Computed values

Calculations on Ga$_2$PtRb [#166] with r2SCAN+rVV10 yield a volume per atom of 29 Å³/atom. Calculations on Co$_2$IrNb [#38] (under uniaxial strain of -2% in the [010] direction) with SevenNet-0 (machine-learned potential) yield a volume per atom of 13 Å³/atom.